Calculated properties

Within DFT-r2SCAN, L21 ScPd2Al is found to have a superconducting gap of 0.12 meV, a gap spread of 100 %, a London penetration depth of 41 nm, a coherence length of 770 nm, a Sommerfeld coefficient with phonon enhancement of 6.7 mJ/(K² mol of formula units) and a states of both spins at Fermi level of 0.47 per eV per atom.
Within DFT-r2SCAN, Hf2Zn (space group I4/mmm, tetragonal) is found to have a superconducting gap of 0.093 meV, a London penetration depth of 55 nm, a coherence length of 710 nm, a Sommerfeld coefficient with phonon enhancement of 6.9 mJ/(K² mol of formula units), a states of both spins at Fermi level of 0.66 per eV per atom and a plasma energy of 4.3 eV.
Ti4ON3 (space group Pm-3m) was studied in DFT-r2SCAN, where its superconducting gap equals 3.9 meV, its gap spread equals 46 %, its London penetration depth equals 38 nm, its coherence length equals 16 nm, its Sommerfeld coefficient with phonon enhancement equals 19 mJ/(K² mol of formula units) and its states of both spins at Fermi level equals 0.47 per eV per atom.
Ti3TaN4 (space group Pm-3m, cubic) was studied in PBEsol with spin–orbit coupling, where its superconducting gap equals 2.8 meV, its gap spread equals 40 %, its London penetration depth equals 32 nm, its coherence length equals 31 nm, its Sommerfeld coefficient with phonon enhancement equals 15 mJ/(K² mol of formula units) and its states of both spins at Fermi level equals 0.42 per eV per atom.